Calculated properties

r²SCAN+D3(BJ) gives HfGeO4 [Cmmm] an E_f of -2.75 eV per atom.

rev-vdW-DF2 gives trigonal antimony(III) iodide an E_f of -0.33 eV per atom. Experiment gives it a formation enthalpy of -98 kJ/mol (trigonal).